Simulation summary

Task: estimate the DFT (PBE) result for the (111) surface of YMo2 (Fd-3m).
Answer: specific surface energy 1.85 J/m^2

Task: estimate the r2SCAN meta-GGA result for the (100) surface of SnSiO4 (Pmn21) (8.9 Å film) (remark: doubtful: it includes the strain energy of another functional's geometry).
Answer: specific surface energy 1.47 J/m^2